## In2Pt9Hf (space group P4/mmm, No. 123)
DFT-r2SCAN results
E_above_hull: 0.0 meV per atom
cohesive energy: 5.89 eV atom⁻¹
density of states at the Fermi level: 0.58 per eV per atom
unrenormalized Sommerfeld coefficient γ0: 16.4 mJ/(mol K²)
calculated density: 18.56 g/cc
formation enthalpy with spin-orbit coupling: -0.671 eV atom⁻¹

## L12 Ir3V
DFT-PBEsol results
lowest ω_opt(Γ) (< 0 if imaginary): 124.2 cm-1
average linear thermal expansion coefficient at 300 K: 6.598 10⁻⁶/K
Grüneisen constant γ at 300 K: 2.426
isobaric heat capacity Cp at T = 300 K: 97.40 J/(mol K)
S_298.15: 130.48 J/(mol K)

## strontium yttrate (SrY2O4) (space group Pnma, No. 62), element: Sr
r2SCAN, harmonic, at constant volume results
isochoric heat capacity at 298 K from r2SCAN harmonic lattice dynamics: 145.6 J/(mol K)

## Ta3WB4 (space group Pm)
DFT-r2SCAN results
E_above_hull: 0.0 meV per atom
cohesive energy: 7.84 eV atom⁻¹
density of states at the Fermi level: 0.25 per eV per atom
unrenormalized Sommerfeld coefficient γ0: 4.72 mJ/(mol K²)
calculated density: 14.54 g/cc
formation enthalpy with spin-orbit coupling: -0.764 eV atom⁻¹

## cubic perovskite Rh3ScB
DFT-r2SCAN results
E_above_hull: 0.0 meV per atom
cohesive energy: 6.11 eV atom⁻¹
density of states at the Fermi level: 0.68 per eV per atom
unrenormalized Sommerfeld coefficient γ0: 8.00 mJ/(mol K²)
calculated density: 8.84 g/cc

## digallium pentatelluride (Ga2Te5) (space group I4/m, No. 87)
DFT-r2SCAN results
average linear thermal expansion coefficient at 300 K: 13.55 10⁻⁶/K
α⊥c(300 K): 16.01 10⁻⁶/K
linear thermal expansion coefficient parallel to the c axis at 300 K: 8.636 10⁻⁶/K
Grüneisen constant γ at 300 K: 0.592
isobaric heat capacity Cp at T = 300 K: 170.38 J/(mol K)
S_298.15: 307.30 J/(mol K)

## Hf4Ti2C3S3 (space group C2/c)
DFT-r2SCAN results
E_above_hull: 14 meV per atom
cohesive energy: 7.00 eV atom⁻¹
density of states at the Fermi level: 0.19 per eV per atom
unrenormalized Sommerfeld coefficient γ0: 5.4 mJ/(mol K²)
calculated density: 9.22 g/cc
formation enthalpy with spin-orbit coupling: -1.452 eV atom⁻¹

## Al8NbSc3 (space group R3m, No. 160)
DFT-r2SCAN results
E_above_hull: 24 meV per atom
cohesive energy: 4.42 eV atom⁻¹
density of states at the Fermi level: 0.40 per eV per atom
unrenormalized Sommerfeld coefficient γ0: 11.4 mJ/(mol K²)
calculated density: 3.55 g/cc

## Ti2ZrPb3O9 (space group Cm, No. 8)
DFT-r2SCAN results
molar heat capacity at constant volume at 50 K: 78 J/(mol K)
molar heat capacity at constant volume at 100 K: 156 J/(mol K)
molar heat capacity at constant volume at 200 K: 258 J/(mol K)
molar heat capacity at constant volume at 298 K: 306 J/(mol K)
molar heat capacity at constant volume at 600 K: 352 J/(mol K)
molar heat capacity at constant volume at 1000 K: 366 J/(mol K)

## Ni2LaAsN (space group Cmcm, No. 63)
PBEsol+DMFT results
electronic specific heat coefficient: 11.000 mJ/(mol K²)

## Yb2LiCl5 (space group C2/c, No. 15)
DFT-r2SCAN results
vibrational contribution to the entropy at 50 K: 42.4 J/(mol K)
vibrational contribution to the entropy at 100 K: 113.6 J/(mol K)
vibrational contribution to the entropy at 200 K: 224.0 J/(mol K)
vibrational contribution to the entropy at 298 K: 297.6 J/(mol K)
vibrational contribution to the entropy at 600 K: 432.8 J/(mol K)
vibrational contribution to the entropy at 1000 K: 534.4 J/(mol K)

## Ga2RhLa2 (space group C2/m, No. 12)
DFT-r2SCAN results
E_above_hull: 63 meV per atom
cohesive energy: 4.55 eV atom⁻¹
density of states at the Fermi level: 0.79 per eV per atom
unrenormalized Sommerfeld coefficient γ0: 9.35 mJ/(mol K²)
calculated density: 7.37 g/cc